Calculated properties

We ran DFT (r2SCAN) on ScAuMgS3 (P3m1) and found that its net moment per formula unit is 0.00 μB. When Sn2Hg2SrNa (P-6m2) is calculated with DFT (r2SCAN), the net moment per formula unit is 0.00 μB. We ran r²SCAN+D4 on Ti4CdCu3O12 (Im-3) (remark: in its own antiferromagnetic order) and found that its net moment per formula unit is 0.00 μB. When CrCu3As2 (P-4m2) is calculated with r²SCAN+SOC (remark: another spin order may be lower), the net moment per formula unit is 2.51 μB. We ran hybrid DFT (HSE06) on Co12LaB6 (R-3m) and found that its net moment per formula unit is 18.85 μB. When Zn2Fe2OS3 (C222) is calculated with HISS, the net moment per formula unit is 0.00 μB. When CoK2O3 (Cmme) is calculated with r²SCAN+U, the net moment per formula unit is 0.00 μB. We ran DFT (r2SCAN) on copper germanium selenide (P1) and found that its net moment per formula unit is 0.00 μB. When TeOBr2Cl2 (P1) is calculated with optB86b-vdW, the net moment per formula unit is 0.00 μB. When B2SeS (P63mc) is calculated with r²SCAN+rVV10, the net moment per formula unit is 0.00 μB. We ran DFT (r2SCAN) on PdLa2BaO5 (P4/mbm) and found that its net moment per formula unit is 0.00 μB. We ran DFT (r2SCAN) on Sr2ZrTiO6 (I4/m) and found that its net moment per formula unit is 0.00 μB.